Computed values

formula & symmetry & method & remark & ΔE$_{mix}$ vs. Fm$\bar{3}$m RbCl and Fm$\bar{3}$m AgCl [meV per atom] \\
\hline
RbAg3Cl4 & Pm-3m & PET-OMAD-S (machine-learned potential) & doubtful: the cell and its end members may not have kept one structure & 139.8 \\